DFT results

Task: estimate the DFT-PBE result for Bi2RuFeO6 (R3) (remark: not the ground state; doubtful).
Answer: total spin moment 3.93 μB/formula unit

Q: What does DFT-PBE give for InAgTe2 (Pmc21, #26)?
A: The total spin moment is 0.00 μB per formula unit.

Task: estimate the DFT-PBEsol result for AlRuCo (F-43m, #216) (remark: another spin order may be lower).
Answer: total spin moment per formula unit 2.11 μB

Q: What does DFT-r2SCAN give for Zn5InTe6 (P3m1)?
A: The net moment per formula unit is 0.00 μB.

Q: What does DFT-r2SCAN give for InCo6N3 (Pmmm, #47)?
A: The net magnetic moment is 2.29 μB per formula unit.

Q: What does r2SCAN+U give for Na2FeSnP3O12 (C2, #5)?
A: The magnetic moment is 0.00 μB/formula unit.

Task: estimate the RPBE result for pyrite FeS2 (Pa-3).
Answer: magnetic moment 0.00 μB per formula unit

Task: estimate the DFT-PBEsol result for half-Heusler SnMnAu.
Answer: magnetic moment 4.11 μB/formula unit

Q: What does DFT-r2SCAN give for IrLa2O6 (P21/c, #14)?
A: The magnetic moment per formula unit is 0.00 μB.

Q: What does DFT-r2SCAN give for Zr2Hf3C2 (P21/m, #11)?
A: The total magnetic moment per formula unit is 0.00 μB.

Task: estimate the PBEsol+SOC result for CrC2 (P6/mmm, #191) (remark: not the ground state).
Answer: net magnetic moment 2.07 μB per formula unit

Task: estimate the DFT-r2SCAN result for Nb10C7 (C2/m, #12).
Answer: magnetic moment per formula unit 0.00 μB

Q: What does DFT-r2SCAN give for GaAsO2 (P63/mmc, #194)?
A: The net magnetic moment is 0.00 μB/formula unit.

Q: What does r2SCAN+U+rVV10 give for WRb2OF6 (Cm, #8)?
A: The magnetic moment per formula unit is 0.00 μB.

Task: estimate the DFT-PBEsol result for BeCoNb (Imma, #74).
Answer: net moment per formula unit 0.00 μB

Task: estimate the r2SCAN+rVV10 result for Pd3Se2 (R32, #155).
Answer: magnetic moment 0.00 μB/formula unit